Calculated properties

rhombohedral strontium niobium oxide (Sr3Nb2O8) (R-3m, No. 166); DFT (r2SCAN); volume of the conventional unit cell (hexagonal axes, 39 atoms) 611.5 Å³; volume per atom 15.68 Å³
monoclinic magnesium vanadium iodide (MgVI4) (P2/m, No. 10); PET-OMat-S+D3(BJ) (machine-learned potential); cell volume (6 atoms) 190.7 Å³; volume per atom 31.78 Å³
In2AlAs3 (P-3m1); vdW-DF-cx; cell volume 132.1 Å³; number of atoms in the cell 6
hexagonal tungsten zirconium ruthenium nitride (WZrRuN3) (P-6, No. 174); PET-OMat-S (machine-learned potential); cell volume 69.42 Å³; number of atoms in the cell 6
monoclinic LiNiO2 (lithium nickel oxide) (Cc, No. 9); DFT (r2SCAN); volume of the conventional unit cell (16 atoms) 134.6 Å³
rhombohedral ordered SrS0.5Se0.5 (R3m, No. 160); DFT (PBEsol); cell volume (hexagonal axes) 339.7 Å³; number of atoms in the cell 12
tetragonal Mg-W-Pt compound MgWPt2 (P4/mmm, No. 123); PET-OMat-S (machine-learned potential); cell volume V 62.96 Å³; number of atoms in the cell 4
hexagonal Yb-Mg-Sn compound YbMgSn (P63mc, No. 186); DFT (r2SCAN); volume of the unit cell (6 atoms) 152.6 Å³